DFT results

According to r²SCAN+rVV10, As2 Cd2 Eu1 [P-3m1] has a unit cell volume (5 atoms) of 123.1 Å³. At the MACE-MPA-0 (machine-learned potential) level, Ta3Ir2NiZnAl2 [Amm2] shows a unit cell volume (18 atoms) of 273.6 Å³. At the DFT (r2SCAN) level, Ba2 Mg2 Si1 Sn1 [P4mm] shows a cell volume V of 184.9 Å³ and a number of formula units Z of 1. According to DFT-PBEsol, Ag2 Al1 Ti1 [Fm-3m] has a unit-cell volume (16 atoms) of 257.8 Å³. According to DFT (r2SCAN), A15 Nb3Os [Pm-3n] has a volume of the conventional unit cell (Z = 2) of 136.4 Å³. At the rev-vdW-DF2 level, 10H-PbI2 [P3m1] shows a unit cell volume (15 atoms) of 636.2 Å³. At the r²SCANh level, La2 Na1 O6 Ta1 [R-3] shows a cell volume (hexagonal axes) of 412.2 Å³ and a number of atoms in the cell of 30. According to DFT-PBEsol, Al1 C4 Mo1 Ti6 [P-6m2] has a volume of the conventional unit cell (12 atoms) of 147.1 Å³. At the GFN1-xTB (tight binding) level, Al5P4As [I-4] shows a cell volume of 428.6 Å³, a number of atoms in the cell of 20 and a volume per atom of 21.43 Å³. According to r²SCAN+rVV10, Br1 Cs3 Ge2 Pd2 [Cmcm] has a unit cell volume of 1164 Å³ and a number of formula units Z of 4. According to DFT (r2SCAN), Mo1 N2 Nb3 [P3m1] has a conventional cell volume of 80.04 Å³ and a number of formula units Z of 1. According to DFT (r2SCAN), As4 K2 Li1 Ti3 [C222] has a cell volume V of 504.8 Å³ and a number of atoms in the cell of 20. At the PET-OMat-S (machine-learned potential) level, In2GaAsP2 [Cm] shows a unit cell volume (12 atoms) of 283.0 Å³ and a volume per atom of 23.58 Å³. At the EAM (force field) level, Fe3 Pd3 Pt2 [Pmmm] shows a unit-cell volume of 107.1 Å³ and a number of atoms in the cell of 8. According to DFT (r2SCAN), D022-MgAl3 has a cell volume V (Z = 2) of 138.0 Å³. According to PET-OMat-S (machine-learned potential), Fe1 Ni4 Pd4 Pt1 V2 [P1] has a unit cell volume of 159.4 Å³ and a number of atoms in the cell of 12. According to DFT (r2SCAN), O6 Pd3 Sr1 [Cmmm] has a volume of the unit cell of 242.4 Å³, a number of formula units Z of 2 and a volume per atom of 12.12 Å³. According to DFT-PBE, C1 F1 K1 O3 Sr1 [P-6m2] has a cell volume of 116.1 Å³ and a number of formula units Z of 1. According to PET-OMAD-S (machine-learned potential), Ag4InGa [Cmcm] has a unit-cell volume (24 atoms) of 420.6 Å³. At the hybrid DFT (HSE06) level, YIr2Zn [R3m] shows a unit cell volume (hexagonal axes, Z = 3) of 227.2 Å³ and a volume per atom of 18.93 Å³. According to MACE-MPA-0 (machine-learned potential), IrPtNiGa [P4/nmm] has a unit cell volume of 110.1 Å³, a number of formula units Z of 2 and a volume per atom of 13.76 Å³. According to r²SCAN+rVV10, B6 Ba5 Ir6 [I4/mmm] has a cell volume of 762.6 Å³, a number of formula units Z of 2 and a volume per atom of 22.43 Å³. At the DFT-PBEsol level, BiSb (bismuth antimonide) [R3m] shows a volume of the conventional unit cell (hexagonal axes, 6 atoms) of 193.6 Å³ and a volume per atom of 32.27 Å³. According to DFT-PBEsol, Pt1 Si2 Ti1 [Pmn2_1] has a unit-cell volume of 113.1 Å³ and a number of formula units Z of 2.